| compound | symmetry | method | unit cell volume (Z = 2) [Å³] |
|---|---|---|---|
| CaNi2Ge2 | I4/mmm, no. 139 | DFT-PBEsol | 160.7 |
| RbH2PO3Te | Cm | MACE-MPA-0 (machine-learned potential) | 305.1 |